Calculated properties

1. rhombohedral B6As (10-11) on top of cubic CdS (110): r2SCAN+rVV10 with HSE06 band edges barrier height for holes going from B6As to CdS 0.854 eV, barrier height for electrons going from CdS to B6As 2.14 eV